DFT results

orthorhombic cobalt iron boride CoFe7B4 [Amm2] was studied in DFT-PBEsol (remark: another spin order may be lower), where its magnetic moment per formula unit equals 12.29 μB. tetragonal intermetallic MnFeNi [I4mm] was studied in DFT-PBEsol (remark: not the ground state), where its magnetic moment per formula unit equals 3.76 μB. Within DFT-HSE06, orthorhombic barium cerium oxide [Pnma] is found to have a magnetic moment per formula unit of 0.00 μB. monoclinic C2F4 (tetrafluoroethene) [P2_1/c] was studied in rev-vdW-DF2, where its magnetic moment per formula unit equals 0.00 μB. monoclinic copper cadmium platinum oxide Cu2CdPtO4 [C2/m] was studied in r2SCAN+rVV10, where its magnetic moment per formula unit equals 0.00 μB. RbNaMg2F6 [I4mm] was studied in DFT-r2SCAN, where its magnetic moment per formula unit equals 0.00 μB. monoclinic cesium aluminum oxide Cs3AlO3 [P2_1/c] was studied in r2SCAN0, where its magnetic moment per formula unit equals 0.00 μB. rhombohedral rubidium cadmium uranium sulfide Rb2CdU3S8 [R3m] was studied in r2SCAN+rVV10, where its magnetic moment per formula unit equals 6.00 μB.